{"formula": "monoclinic NaLi₂(NH)(NH₂)", "sg": "Pm, #6", "xc": "DFT-r2SCAN", "electron density of states mass [m_e]": 0.48, "effective density of conduction states at 300 K [per cm³]": 8.4e+18, "distance to the next conduction band [eV]": 2.78, "hole mass [m_e]": 2.1, "hole density of states mass [m_e]": 5.3, "effective density of valence states at 300 K [per cm³]": 3e+20}
{"formula": "cubic Ru₂MnAl", "sg": "Fm3̄m, #225", "xc": "DFT-r2SCAN", "magnetic moment [μB/atom]": 0.0}
{"formula": "Cm2SiCl2", "sg": "P-3m1", "xc": "r²SCAN+rVV10", "energy above hull [meV/atom]": 44, "cohesive energy [eV/atom]": 4.83, "density [g/cm³]": 7.22, "net moment [μB per formula unit]": 0.00, "formation energy with spin-orbit coupling [eV/atom]": -1.659}
{"formula": "Rb4Mg3H10", "sg": "Cmce", "xc": "r²SCAN with HSE06 band edges", "p type limit above valence band [eV]": 2.02, "n type limit below conduction band [eV]": 0.39}
{"formula": "rhombohedral Rh₄Zn₃Sn", "sg": "R3̄m, #166", "xc": "DFT-r2SCAN", "permittivity at 633 nm (ε1)": 1.2, "permittivity at 633 nm (ε2)": 19}
{"formula": "tetragonal Li₂RaGeSe₄", "sg": "I4̄2m, #121", "case": "under uniaxial strain of -0.8% in the [100] direction", "xc": "SOGGA", "volume [Å³/atom]": 26}
{"formula": "amorphous SiO2/largely crystalline HfO2 with an oxide layer of 75% U and 25% Yb", "xc": "r²SCAN with HSE06's opening", "remark": "a learned potential made the glass; 4f levels left out", "theoretical slab gap [eV]": 2.610}
{"formula": "tetragonal Sr₂Pd₄Ga₃Ge", "sg": "P4̄m2, #115", "xc": "DFT-r2SCAN", "reflectance (450 nm) [%]": 54, "reflectance (550 nm) [%]": 71, "reflectance (633 nm) [%]": 74, "reflectance (650 nm) [%]": 75}
{"formula": "cubic HfTaW₄", "sg": "F4̄3m, #216", "xc": "DFT-r2SCAN", "theoretical band gap [eV]": 0.0}
{"formula": "Hf2V2C3", "sg": "C2/m", "xc": "DFT-r2SCAN", "volume [Å³/atom]": 12}
{"formula": "GaAl4N5", "sg": "R3m", "case": "at 2 GPa", "xc": "DFT-PBEsol", "lowest optical phonon at the zone centre (negative if imaginary) [cm⁻¹]": 108.2, "mean lattice thermal conductivity at 300 K [W/(m K)]": 133.1, "lattice thermal conductivity across the c axis at 300 K [W/(m K)]": 169.5, "mean lattice thermal conductivity at 300 K with a single isotope of each element [W/(m K)]": 137.8}
{"formula": "orthorhombic In₆Br₅Cl", "sg": "Immm, #71", "xc": "r²SCAN+rVV10 shifted to the HSE06 gap", "refractive index at 589 nm (along a)": 2.90, "refractive index at 589 nm (along b)": 2.90, "refractive index at 589 nm (along c)": 2.91}
{"formula": "AlAs₀.₁₈₇₅Sb₀.₈₁₂₅/InAs₀.₆₈₇₅Sb₀.₃₁₂₅ interface, coherently strained to (001)-oriented GaSb", "xc": "HSE06+SOC", "electron barrier from the first layer into the second [eV]": -1.194, "theoretical first layer's gap [eV]": 1.441}
{"formula": "PtBr3", "sg": "R-3", "xc": "r²SCAN+rVV10 shifted to the HSE06 gap", "refractive index at 589 nm (across c)": 3.63, "refractive index at 589 nm (along c)": 4.12}
{"formula": "NbNiGe", "sg": "Pnma", "case": "(010) surface, 3.7 Å film", "xc": "DFT-HSE06", "theoretical band gap [eV]": 0.0}
{"formula": "tetragonal CaRu₂As₂", "sg": "I4/mmm, #139", "xc": "r²SCAN+SOC", "remark": "The undoped crystal's own electrons and holes change the coefficient by 10 μV/K or more up to 10²¹ per cm³ at 300 K, up to 10²¹ at 600 K and up to 10²¹ at 900 K, and the second set's often at heavier doping and lower temperature too. Those values, of which some even have their sign reversed, hang on the overlap, and on giving electrons and holes the same relaxation time. r2SCAN can close a real gap. HSE06 gives these bands no gap", "undoped Seebeck coefficient with scattering by density of states (300 K) [μV/K]": -3, "undoped Seebeck coefficient with scattering by density of states (600 K) [μV/K]": -5, "undoped Seebeck coefficient with scattering by density of states (900 K) [μV/K]": -9}
{"formula": "rhombohedral Al₅P₃AsSb", "sg": "R3m, #160", "case": "cell parameters taken from Ga₅P₃AsSb", "xc": "DFT-PBEsol", "remark": "without LO-TO splitting", "highest zone-center phonon [cm-1]": 444}
{"formula": "monoclinic La₆GeSe₂S₃", "sg": "C2/m, #12", "xc": "r²SCAN+rVV10", "interband ε2 (0.5 eV)": 48, "interband ε2 (0.75 eV)": 12, "interband ε2 (1 eV)": 5.5, "interband ε2 (1.25 eV)": 4.0, "interband ε2 (1.5 eV)": 4.3, "interband ε2 (2 eV)": 5.4}
{"formula": "(100)-oriented orthorhombic VWAsP surface", "sg": "Pmn2₁, #31", "case": "t_film = 9.8 Å", "xc": "DFT-PBEsol", "work function [eV]": 4.5}
{"formula": "Be2SnSiAs4", "sg": "I-4", "xc": "DFT-r2SCAN", "theoretical band gap [eV]": 0.9}
{"formula": "trigonal Zn₃Se₂Te", "sg": "P3m1, #156", "xc": "DFT-PBEsol", "elastic Debye temperature [K]": 253.1}
{"formula": "trigonal LaAu₂Ga₂Sn", "sg": "P3̄m1, #164", "xc": "DFT-r2SCAN", "electrons per atom (filled shells, Ga 4s)": 1.3, "band centre from the Fermi level (filled shells, Ga 4s) [eV]": -6.33, "electrons per atom (filled shells, Ga 4p)": 2.1, "band centre from the Fermi level (filled shells, Ga 4p) [eV]": -3.31, "electrons per atom (filled shells, Sn 5s)": 1.5, "band centre from the Fermi level (filled shells, Sn 5s) [eV]": -7.13}
{"formula": "ZnBeSe2", "sg": "I-42d", "case": "holes", "xc": "r²SCAN+SOC", "highest power factor over relaxation time (with a coefficient of at least 100 microvolt per K, 600 K) [×10¹⁰ W/(m K² s)]": 26}
{"formula": "orthorhombic Ca₃Zn₂", "sg": "Immm, #71", "xc": "DFT-r2SCAN", "electrons per atom (filled shells, Zn 3d)": 10, "band centre from the Fermi level (filled shells, Zn 3d) [eV]": -7.16}
{"formula": "orthorhombic La₃Ni₆Sb₅", "sg": "Pmmn, #59", "xc": "DFT-r2SCAN", "electrons per atom (filled shells, Sb 5s)": 1.5, "band centre from the Fermi level (filled shells, Sb 5s) [eV]": -9.94, "electrons per atom (filled shells, Sb 5p)": 3.6, "band centre from the Fermi level (filled shells, Sb 5p) [eV]": -3.43}
{"formula": "cubic Lu₂Ta₂O₇", "sg": "Fd3̄m, #227", "case": "n-type carriers", "xc": "r²SCAN+SOC", "remark": "The undoped crystal's own electrons and holes change the coefficient by 10 μV/K or more up to 10²¹ per cm³ at 300 K, up to 10²¹ at 600 K and up to 10²¹ at 900 K, and the second set's often at heavier doping and lower temperature too. Those values, of which some even have their sign reversed, hang on the overlap, and on giving electrons and holes the same relaxation time. r2SCAN can close a real gap. HSE06 gives these bands no gap", "Seebeck coefficient at 900 K (doping 1e+18 per cm³) [μV/K]": 15, "Seebeck coefficient at 900 K (doping 1e+19 per cm³) [μV/K]": 15, "Seebeck coefficient at 900 K (doping 1e+20 per cm³) [μV/K]": 12, "Seebeck coefficient at 900 K (doping 1e+21 per cm³) [μV/K]": -15}
{"formula": "Ta2Ni3Ga", "sg": "P63/mmc", "case": "(10-13) surface", "xc": "DFT-r2SCAN", "surface energy [J/m2]": 2.5}
{"formula": "tetragonal Cu₂CdGeSe₄(001) deposited on tetragonal InGaAs₂(001) [zincblende (100)]", "xc": "r²SCAN+rVV10", "work of separation [J/m²]": 1.20, "shortest distance across [Å]": 2.34, "interface dipole [eV]": -0.181}
{"formula": "Pt₀.₆₁₉Nb₀.₃₈₁Se₂", "sg": "P3̄m1, #164", "case": "chemically disordered alloy", "xc": "r²SCAN+rVV10", "mixing energy [meV/atom]": 47.4, "interaction parameter [eV per shared site]": 0.603, "density [g/cm³]": 7.73, "volume above Vegard's law [%]": 4.1}
{"formula": "monoclinic NbCr₃C₂N₂", "sg": "C2/m, #12", "xc": "PBEsol+DMFT", "largest lasting moment of a d shell in the paramagnet [μB]": 0.230, "largest instantaneous moment of a d shell [μB]": 1.921, "mass enhancement of the quasiparticles": 1.322}
{"formula": "orthorhombic Mg₂CdTeSe₂", "sg": "Cmc2₁, #36", "xc": "r²SCAN and r²SCAN+rVV10", "remark": "signs depend on the cell's orientation", "electrons' part of the Pockels coefficient (r33) [pm/V]": -1.74, "electrons' part of the Pockels coefficient (r42) [pm/V]": 0.84, "electrons' part of the Pockels coefficient (r23) [pm/V]": 0.86, "electrons' part of the Pockels coefficient (r51) [pm/V]": 0.84, "electrons' part of the Pockels coefficient (r13) [pm/V]": 0.86}
{"formula": "tetragonal MnNi₉Zn₂", "sg": "P4/mmm, #123", "xc": "DFT-r2SCAN", "reflectance (450 nm) [%]": 58, "reflectance (550 nm) [%]": 62, "reflectance (633 nm) [%]": 67, "reflectance (650 nm) [%]": 67}